DFT results

r2SCAN+U+rVV10 predicts that trigonal NbVCl6 in P-31m has a local magnetic moment on Nb of -0.46 μB and a local magnetic moment on V of 2.30 μB.
r²SCAN predicts that a random mixed crystal of Zr2Si0.25Ni0.75 in I4/mcm has an enthalpy of mixing of 33.1 meV atom⁻¹, an Ω (regular solution model) of 0.530 eV per shared site, a net spin magnetization of 0.00 μB per atom, a mass per unit volume of 6.94 g/cc and a V/V_Vegard − 1 of 0.2 %.
r²SCAN gives monoclinic Ba3AgPb3 in C2/m a mass per unit volume of 7.22 g/cc, an E_compound − E_competing phases of 21 meV atom⁻¹, a cohesion energy of 3.15 eV atom⁻¹ and an electronic DOS g(EF) of 0.39 per eV per atom.
r²SCAN gives orthorhombic K3CrH7 in Fmm2 an electron band mass of 1.50 m_e.